DFT results

## SrHfTeO6 (space group P-31c)
r2SCAN meta-GGA results
electron effective mass m*: 0.68 m₀

## MgCoPb (space group P4/nmm)
r2SCAN meta-GGA results
single-crystal elastic constant C33: 132.6 GPa
single-crystal elastic constant C44: 14.96 GPa
ν_VRH: 0.308

## BaPr2PtO5 (space group P4/mbm)
r2SCAN meta-GGA results
remark: 4f levels left out
energy above the hull (EAH): 0.0 meV atom⁻¹
density: 8.28 g/cm³
ΔHf (incl. SOC): -2.822 eV per atom

## Na3Pt9B5 (space group Cmcm)
r2SCAN meta-GGA results
Pt–B nearest-neighbor distance: 2.08 Å
NN Na–Na separation: 2.88 Å

## Ba5Er2Al2ZrO13 (space group P63/mmc)
r2SCAN meta-GGA results
average atomic basin volume of barium from Bader analysis: 25.4 Å³
average atomic basin volume of erbium from Bader analysis: 12.1 Å³
average atomic basin volume of aluminum from Bader analysis: 3.5 Å³
average atomic basin volume of zirconium from Bader analysis: 9.7 Å³
average atomic basin volume of oxygen from Bader analysis: 16.0 Å³

## CaY2In (space group P4/mmm)
r2SCAN meta-GGA results
ε2 at 0.5 eV excluding the intraband (Drude) term: 28
ε2 at 0.75 eV excluding the intraband (Drude) term: 30
ε2 at 1 eV excluding the intraband (Drude) term: 32
ε2 at 1.25 eV excluding the intraband (Drude) term: 28
ε2 at 1.5 eV excluding the intraband (Drude) term: 27
ε2 at 2 eV excluding the intraband (Drude) term: 11

## Be2SeS (space group P-4m2)
r2SCAN meta-GGA results
average volume per atom: 15.8 Å3/atom

## Cs2PbO3 (space group Cmc21)
optPBE-vdW results
calculated band gap: 1.40 eV